Computed values

At the r²SCAN+rVV10 level, VNbSe4 [P-6m2, hexagonal] shows a reflectance at a wavelength of 450 nm of 37 %, a reflectance at a wavelength of 550 nm of 34 %, a reflectance at a wavelength of 633 nm of 37 % and a reflectance at a wavelength of 650 nm of 38 %.
According to r²SCAN, CaPtIn2 [Cmcm] has a reflectance at a wavelength of 450 nm of 53 %, a reflectance at a wavelength of 550 nm of 47 %, a reflectance at a wavelength of 633 nm of 55 % and a reflectance at a wavelength of 650 nm of 55 %.
At the r²SCAN level, Y6GaSi2 [Immm] shows a reflectance at a wavelength of 450 nm of 49 %, a reflectance at a wavelength of 550 nm of 49 %, a reflectance at a wavelength of 633 nm of 52 % and a reflectance at a wavelength of 650 nm of 53 %.
According to r²SCAN, Zn2Rh4ZrGe [P4/mmm, tetragonal] has a reflectance at a wavelength of 450 nm of 54 %, a reflectance at a wavelength of 550 nm of 53 %, a reflectance at a wavelength of 633 nm of 50 % and a reflectance at a wavelength of 650 nm of 49 %.
According to r²SCAN, MnScSi [P4/nmm, tetragonal] has a reflectance at a wavelength of 450 nm of 43 %, a reflectance at a wavelength of 550 nm of 49 %, a reflectance at a wavelength of 633 nm of 49 % and a reflectance at a wavelength of 650 nm of 50 %.
According to r²SCAN, Fe3Co4Al [P4/mmm] has a reflectance at a wavelength of 450 nm of 54 %, a reflectance at a wavelength of 550 nm of 56 %, a reflectance at a wavelength of 633 nm of 58 % and a reflectance at a wavelength of 650 nm of 57 %.
At the r²SCAN level, RhZr3N [Cmcm, orthorhombic] shows a reflectance at a wavelength of 450 nm of 43 %, a reflectance at a wavelength of 550 nm of 50 %, a reflectance at a wavelength of 633 nm of 56 % and a reflectance at a wavelength of 650 nm of 57 %.
At the r²SCAN level, YSr3B24 [Pmmm, orthorhombic] shows a reflectance at a wavelength of 450 nm of 30 %, a reflectance at a wavelength of 550 nm of 25 %, a reflectance at a wavelength of 633 nm of 20 % and a reflectance at a wavelength of 650 nm of 19 %.
According to r²SCAN, CuPd5Mg2 [Pbam, orthorhombic] has a reflectance at a wavelength of 450 nm of 56 %, a reflectance at a wavelength of 550 nm of 56 %, a reflectance at a wavelength of 633 nm of 59 % and a reflectance at a wavelength of 650 nm of 60 %.
At the r²SCAN level, Ru5TaHf2Si2 [P4/mbm, tetragonal] shows a reflectance at a wavelength of 450 nm of 55 %, a reflectance at a wavelength of 550 nm of 54 %, a reflectance at a wavelength of 633 nm of 52 % and a reflectance at a wavelength of 650 nm of 51 %.
According to r²SCAN, Ru2Rh3Pt3 [Immm] has a reflectance at a wavelength of 450 nm of 75 %, a reflectance at a wavelength of 550 nm of 78 %, a reflectance at a wavelength of 633 nm of 79 % and a reflectance at a wavelength of 650 nm of 80 %.
According to r²SCAN, SrHf4S8 [R-3m] has a reflectance at a wavelength of 450 nm of 30 %, a reflectance at a wavelength of 550 nm of 17 %, a reflectance at a wavelength of 633 nm of 13 % and a reflectance at a wavelength of 650 nm of 12 %.